Computed values

[r²SCAN] SnGe7 (P-43m), (110) surface, ending in SnGe3 over 4 Ge: work function φ = 4.61 eV
[r²SCAN] Ni9Al2Te (P4/mmm) (remark: metallic, and in good metals electrons carry most of the heat): ratio of bulk to shear moduli (K/G) = 2.15, P-wave velocity VP = 6.01 km/s, shear wave velocity = 3.22 km/s, average elastic wave velocity vm = 3.59 km/s, T_Debye = 473 K, κL,min = 1.4 W/(m K)
[r²SCAN+U] rubidium cobalt fluoride (Pm-3m): separation of the two highest valence bands in the VBM spin channel = 0.00 eV
[GW (G₀W₀@r²SCAN)] BaSrGa4O8 (Imm2): computed band gap = 5.86 eV
[r²SCAN with HSE06 band edges] CuIn2PS2 (I-4m2), phosphorus-site vacancy, Δμ at the growth limit of lowest defect ΔHf: E_form at the VBM (q = 0) = 1.90 eV, E_form at the VBM (q = -1) = 1.95 eV, E_form at the VBM (q = -2) = 3.49 eV
[r²SCAN] Cu2PdAsSe4 (I-4): L* = 65, a* value = -4, CIELAB b* = -2, chroma in the CIE L*a*b* colour space = 4
[r²SCAN] V5Si2As (I4/mcm): magnetic moment = 0.00 μB per atom
[HSE06] CuFeI4 (C2), ruthenium at the iron position, sublattice concentration 1/6: computed largest gap near EF = 1.509 eV, computed energy gap between occupied and unoccupied states = 1.509 eV, largest on-site spin moment = 3.819 Bohr magnetons
[r²SCAN] Hf2VFe3 (R-3m): magnetic moment = 0.65 μB per atom
[r²SCAN+rVV10] Rb2S(111) (Fm-3m)/AlAsO4(0001) (P3121): W_sep = 1.23 J m-2, minimum interfacial distance = 2.19 Å, interfacial dipole = -3.09 eV
[r²SCAN] Y3Pt2Au (P4/mmm): volume = 21.8 Å³ per atom
[r²SCAN] barium zincate (P3121): wavenumber of the most intense Raman band = 136 cm⁻¹, percent area of the most intense Raman band = 26, Raman efficiency of the strongest peak = 75 ×10⁻⁹ per cm per sr, combined scattering efficiency of all Raman-active modes = 290 ×10⁻⁹ per cm per sr, average electronic dielectric constant = 3.88
[r²SCAN] BaNi2InSn (P4/nmm): electronic DOS at the Fermi energy = 0.78 per eV per atom
[r²SCAN+rVV10] Tl2TmYS4 (P2/m): band center ε_3p − E_VBM of occupied S states = -2.65 eV
[r²SCAN+rVV10 shifted to the HSE06 gap] UBr4Cl (P-1): computed absorption onset relative to the band gap = 0.41 eV, energy at which direct absorption first reaches 10 per micrometre = 3.50 eV, optical absorption coefficient for vertical transitions at a wavelength of 589 nm = 0.00 per μm, η_max of an ideal 0.5 μm thick solar cell (direct transitions only) = 3.7 %
[r²SCAN] CaMgS2 (P4/mmm): ratio of bulk to shear moduli (K/G) = 1.43, P-wave velocity VP = 7.13 km/s, shear wave velocity = 4.29 km/s, average elastic wave velocity vm = 4.74 km/s, T_Debye = 515 K, κL,min = 1.2 W/(m K)